SnGe<sub>2</sub>SeTe<sub>2</sub> (P-3m1, #164) by PET-MAD-S 1.6 (machine-learned potential) => unit cell volume 161.9 Å³, number of formula units Z 1, volume per atom 26.98 Å³
C<sub>13</sub>H<sub>16</sub>FN<sub>5</sub>O<sub>2</sub>S<sub>2</sub> (P-1, #2) by r2SCAN+rVV10 => unit cell volume 747.2 Å³, number of atoms in the cell 78
Ta<sub>2</sub>AgKSi<sub>4</sub>O<sub>14</sub> (Pc, #7) by DFT-r2SCAN => unit cell volume (44 atoms) 605.0 Å³
BiCaF<sub>7</sub> (P2<sub>1</sub>/m, #11) by DFT-r2SCAN => unit cell volume (Z = 2) 265.0 Å³
NbTaC<sub>2</sub> (P-3m1, #164) by SevenNet-0 (machine-learned potential) => unit cell volume 47.56 Å³, number of formula units Z 1, volume per atom 11.89 Å³
Mg3TaAu4 (P4/mmm) by DFT-HSE06 => unit cell volume (8 atoms) 139.7 Å³
scandium bismuth aluminum oxide ScBi$_2$AlO$_6$ (No. 14) by MACE-MPA-0 (machine-learned potential) => unit cell volume 245.8 Å³, number of atoms in the cell 20, volume per atom 12.29 Å³
PdCuAsSe<sub>2</sub> (Cmc2<sub>1</sub>, #36) by r2SCANh => unit cell volume 388.8 Å³, number of formula units Z 4
NaTl2VSe4 (I-42m) by r2SCAN+rVV10 => unit cell volume (Z = 2) 463.0 Å³
Rh<sub>4</sub>CoEuP<sub>2</sub> (Immm, #71) by DFT-PBEsol => unit cell volume (Z = 2) 232.2 Å³
ZnCaRbCl<sub>5</sub> (C2/c, #15) by r2SCAN+rVV10 => unit cell volume (Z = 4) 931.2 Å³, volume per atom 29.10 Å³
ReTa<sub>4</sub> (I4/m, #87) by PET-OMat-S (machine-learned potential) => unit cell volume (10 atoms) 175.1 Å³
V<sub>2</sub>LaSr<sub>2</sub>O<sub>7</sub> (Cmcm, #63) by DFT-r2SCAN => unit cell volume (48 atoms) 606.2 Å³
Mo<sub>3</sub>TaS<sub>8</sub> (P-6m2, #187) by r2SCAN+D3(BJ) => unit cell volume (12 atoms) 219.2 Å³
β-SbO2 (C2/c) by DFT-PBEsol => unit cell volume (24 atoms) 307.3 Å³
double perovskite caesium silver indium bromide (Fm-3m, #225) by HSEsol => unit cell volume (Z = 4) 1305 Å³
In<sub>3</sub>NiLa<sub>4</sub> (Pmm2, #25) by PET-OMat-S (machine-learned potential) => unit cell volume 243.8 Å³, number of atoms in the cell 8
TiScLa<sub>2</sub>Ge<sub>2</sub> (Immm, #71) by DFT-r2SCAN => unit cell volume (12 atoms) 300.5 Å³
Ti<sub>3</sub>Se<sub>4</sub> (C2/m, #12) by DFT-r2SCAN => unit cell volume 274.6 Å³, number of formula units Z 2
Pb<sub>2</sub>GaNa (P2/m, #10) by DFT-r2SCAN => unit cell volume (4 atoms) 106.4 Å³, volume per atom 26.59 Å³
Al<sub>2</sub>Ag<sub>3</sub>Ni<sub>3</sub> (Pmm2, #25) by MACE-MPA-0 (machine-learned potential) => unit cell volume (Z = 1) 114.1 Å³
Nb<sub>2</sub>Ta<sub>2</sub>As<sub>5</sub>P<sub>3</sub> (P1, #1) by DFT-HSE06 => unit cell volume 204.8 Å³, number of formula units Z 1
Au<sub>2</sub>PtTi (Cmcm, #63) by DFT-PBEsol => unit cell volume (Z = 4) 254.8 Å³
InTl<sub>4</sub>Br<sub>3</sub>I<sub>2</sub> (C2/m, #12) by rev-vdW-DF2 => unit cell volume (20 atoms) 790.7 Å³
PtAlCrSe4 (C2/m) by r2SCAN+rVV10 => unit cell volume (Z = 4) 603.4 Å³
ordered AlP<sub>0.25</sub>Sb<sub>0.75</sub> (P-4m2, #115) by DFT-r2SCAN => unit cell volume 215.9 Å³, number of atoms in the cell 8, volume per atom 26.98 Å³
SbAlPAs (P3m1, #156) by DFT-PBE => unit cell volume 114.0 Å³, number of formula units Z 1, volume per atom 28.50 Å³
SnGaNO<sub>4</sub> (Pmn2<sub>1</sub>, #31) by r2SCAN+rVV10 => unit cell volume (70 atoms) 899.5 Å³
C40 tantalum disilicide by MS-PBEl => unit cell volume (Z = 3) 129.6 Å³, volume per atom 14.40 Å³
Al<sub>4</sub>ScY<sub>3</sub>O<sub>12</sub> (Pm, #6) by DFT-r2SCAN => unit cell volume (Z = 1) 199.6 Å³, volume per atom 9.980 Å³
HgAg<sub>2</sub>SrBr<sub>6</sub> (R3, #146) by r2SCAN+rVV10 => unit cell volume (hexagonal axes, 30 atoms) 886.5 Å³, volume per atom 29.55 Å³
SbAsTeSe<sub>2</sub> (R3m, #160) by r2SCAN+rVV10 => unit cell volume (hexagonal axes) 402.3 Å³, number of formula units Z 3